Simulation summary

Task: estimate the r2SCAN result for TiV3W2 in P-3m1.
Answer: resistivity × MFP, worst axis 28.4 ×10⁻¹⁶ Ω m²

Task: estimate the r2SCAN result for Sr2YPt4Ga3 in P-4m2.
Answer: mean Bader effective charge QB of Sr 1.42 e, mean Bader effective charge QB of Y 1.64 e, mean Bader effective charge QB of Pt -1.34 e and mean Bader effective charge QB of Ga 0.29 e

Task: estimate the MACE-MPA-0+D3(BJ) (machine-learned potential) result for a free-standing 2D crystal of LiTlCl4 in C2/m, no. 12 (number of layers: 3).
Answer: cleaving energy 0.18 J/m²

Q: What does r²SCAN+rVV10 give for amorphous Se-Sb-S-Ge (20 at.% Sb, 16 at.% S and 14 at.% Ge, balance Se) (remark: a learned potential made the glass)?
A: The dens. is 4.42 g cm⁻³.

Task: estimate the HSE06 result for ZnSnP2 in P-4m2 (+2% biaxial strain in the (001) plane).
Answer: theoretical minimum direct band gap 1.201 eV
As measured, ZnSnP2 (chalcopyrite, I-42d) has a band gap of 1.45 eV (300 K, direct, undoped).

Q: What does r2SCAN give for Ir5CuGa4 in P4/mmm, no. 123?
A: The absorption cross section per particle volume (C_abs/V) for a small sphere immersed in water, 400 to 700 nm is 15 μm²/μm³ and the absorption cross section per particle volume (C_abs/V) for a small sphere immersed in water, 700 to 1350 nm is 6.1 μm²/μm³.

Task: estimate the r2SCAN result for Ca2LuRuO6 in C2/m.
Answer: volume 12.6 Å³/atom

Task: estimate the r2SCAN result for CrFe2B4 in Immm, no. 71.
Answer: net magnetic moment μ 0.00 μB/atom

Q: What does HSE06 + SOC give for positive charge carriers (holes) in CsSnF3 in Pnma, no. 62?
A: The thermoelectric power at 900 K and a carrier density of 1e+18 cm⁻³ is 766 uV/K, the thermoelectric power at 900 K and a carrier density of 1e+19 cm⁻³ is 568 uV/K, the thermoelectric power at 900 K and a carrier density of 1e+20 cm⁻³ is 370 uV/K and the thermoelectric power at 900 K and a carrier density of 1e+21 cm⁻³ is 178 uV/K.

Q: What does r2SCAN give for Cu2Ga in P-62m, no. 189?
A: The electronic density of states at the Fermi level N(EF) is 0.26 per eV per atom.

Q: What does PET-OMAD-S (machine-learned potential) give for Sn7S5Se2 in R-3m, no. 166 (cell parameters taken from Pb7S5Se2)?
A: The softest optical mode frequency at q = 0 (negative if unstable) is -76.54 1/cm.

Task: estimate the r2SCAN result for SrSF in Cmce, no. 64 (T = 300 K).
Answer: a-axis κph within one 100 nm crystallite 1.9 W/m·K, intragrain lattice thermal conductivity along b for a grain size of 100 nm 2.9 W/m·K and c-axis lattice thermal conductivity of a single 100 nm grain 2.9 W/m·K